Computed values

According to r2SCAN+U+rVV10, CoSrCl<sub>4</sub> (No. 88) has a first-neighbor distance r(Co–Cl) of 2.29 Å and a first-neighbor distance r(Sr–Cl) of 2.96 Å.

According to r2SCAN meta-GGA, RhNiLaSi<sub>2</sub> (No. 119) has a first-neighbor distance r(Ni–Si) of 2.39 Å, a first-neighbor distance r(Rh–Si) of 2.39 Å and a first-neighbor distance r(La–Si) of 3.18 Å.

At the r2SCAN meta-GGA level, V6FeCo (I4/mmm) shows a first-neighbor distance r(V–Co) of 2.53 Å, a first-neighbor distance r(V–Fe) of 2.53 Å and a d<sub>NN</sub>(V–V) of 2.54 Å.

At the r2SCAN meta-GGA level, BiGaPt<sub>6</sub> (No. 123) shows a first-neighbor distance r(Pt–Ga) of 2.74 Å, a d<sub>NN</sub>(Pt–Pt) of 2.74 Å and a first-neighbor distance r(Pt–Bi) of 2.85 Å.